Calculated properties

DFT (PBE) run on Nd3B2N4 in Immm (remark: 4f moments left out) finished: magnetic moment per formula unit = 0.00 μB
r2SCAN meta-GGA run on TiCrAs in P-62m finished: total magnetic moment per formula unit = 2.10 μB
DFT (PBEsol) run on Fe3B2 in P4/mbm finished: total magnetic moment = 5.08 μB/formula unit
HSE06 hybrid DFT run on MgSi8C8 in R-3m finished: magnetic moment = 0.00 μB/formula unit
r2SCAN meta-GGA run on CsDyO2 in R-3m (remark: another spin order may be lower) finished: total magnetic moment = 5.0 μB/formula unit
r2SCAN meta-GGA run on Ag2SiAs2 in I-42d finished: magnetic moment per formula unit = 0.00 μB
r2SCAN meta-GGA run on Ag5Au3S4 in R-3m finished: total magnetic moment per formula unit = 0.00 μB
DFT (PBE) run on alpha-TeVO4 finished: total spin moment = 1.00 μB/formula unit
r2SCAN+rVV10 run on MgSc7In8Te16 in C2/m finished: net moment = 0.00 μB/formula unit
r2SCAN meta-GGA run on Ca3Ni4Ge4N3 in I4/mmm finished: magnetic moment = 0.00 μB/formula unit
r2SCAN meta-GGA run on TlMnTe2 in C2/m finished: net moment = 0.00 μB/formula unit
r2SCANh run on BaSrScOsO6 in F-43m finished: magnetic moment per formula unit = 0.00 μB